Computed values

[HSE] NbOI3 (space group C2): ion-clamped dielectric constant = 5.94, refractive index (RI) = 2.44, double refraction = 0.179, reflectance in the transparent region below the gap = 0.175, electronic part of the polarisability (αel) = 23.2 Å³ per formula unit